## β-gallium(III) oxide, neutral O-site vacancy (V_O) (on the site with bonds of Ga 1.84, Ga 1.84, Ga 1.94 Å), neutral
CCSD(T) embedded in RPA+ results
remark: this method missed its lab check
formation energy (against half a free O2 molecule): 4.82 eV

## Zr33.33O66.67 glass, Mg incorporated on the Zr site (Mg_Zr), averaged over sites, E_F = E_VBM, chemical potentials from hcp Mg and ω-phase Zr
DFT (r2SCAN) results
remark: the same calculation in HSE06 failed its lab check; a learned potential made the glass
formation energy (charge 0): 6.31 eV
formation energy (charge -1): 7.25 eV
formation energy (charge -2): 7.68 eV

## amorphous Al2O3, Fe on Al's site, mean over sites, Fermi level at the valence band's top, against bcc Fe and fcc Al
DFT (r2SCAN) results
remark: the same calculation in HSE06 failed its lab check; a learned potential made the glass
formation energy (charge +1): 4.00 eV
formation energy (charge 0): 4.45 eV
formation energy (charge -1): 7.48 eV
formation energy (charge -2): 12.27 eV

## Sn33.33O66.67 glass, F incorporated on the O site (F_O), site average at E_F = E_v, μ values from the F2 and O2 molecules
hybrid DFT (HSE06) results
remark: this method failed its lab check; a learned potential made the glass
formation energy (charge +1): -3.47 eV